- cubic NiPt₃Si₈ (No. 221): PBEsol+DMFT Sommerfeld constant 11.48 mJ/(mol K²)
- orthorhombic Cu₂CrSe₄ (No. 42): PBEsol+DMFT Sommerfeld constant 1.225 mJ/(mol K²)
- triclinic NiTeBr (No. 2): PBEsol+DMFT Sommerfeld constant 6.723 mJ/(mol K²)
- Rh₂CoSe₆, (100) film, ~9 Å thick, indexed on the ordered crystal's axes, outermost Se replaced by Te: PBEsol+DMFT Sommerfeld constant 21.204 mJ/(mol K²)